HSE06 hybrid DFT run on CdMgS4Zn2 (P-42m), +2% biaxial strain in the (001) plane, other dimensions held finished: lowest optical phonon at the zone centre (negative if imaginary) = 75.62 cm⁻¹
SevenNet-0+D3(BJ) (machine-learned potential) run on SnAs2O7 (P63/m) (remark: without LO-TO splitting) finished: highest zone-center phonon frequency = 1008 cm-1
PET-OMAD-S (machine-learned potential) run on iridarsenite (IrAs2) (P21/c) finished: bulk modulus = 153 GPa
r2SCAN meta-GGA run on Ga4Ir4Sr3 (I-43m) finished: rms displacement along one axis at 298 K (Sr) = 0.118 Å, rms displacement along one axis at 298 K (Ir) = 0.071 Å, rms displacement along one axis at 298 K (Ga) = 0.090 Å
MACE-MPA-0 (machine-learned potential) run on Mn6Zn7 (R-3m) (remark: not the ground state) finished: shear modulus (Hill average) = 38.15 GPa, Young's modulus (Hill average) = 95.04 GPa, elastic constant C11 = 132.9 GPa, elastic constant C12 = 49.18 GPa, elastic constant C13 = 17.26 GPa, elastic constant C33 = 130.6 GPa
r2SCAN+rVV10 run on In2Te (Cmcm) finished: elastic constant (C44) = 5.4 GPa, elastic constant (C55) = 10.5 GPa, elastic constant (C66) = 40.8 GPa
AM05 run on Ag4In (R-3m) finished: density of states within about 0.2 eV of the Fermi level = 0.277 states/eV per atom
r2SCAN meta-GGA run on Ca5In2 (Ibam) (remark: metallic, and in good metals electrons carry most of the heat) finished: bulk over shear modulus = 1.45, longitudinal sound speed = 4.21 km/s, transverse sound speed = 2.52 km/s, mean sound speed = 2.79 km/s, Debye temperature = 259 K, minimum lattice thermal conductivity = 0.50 W/(m K)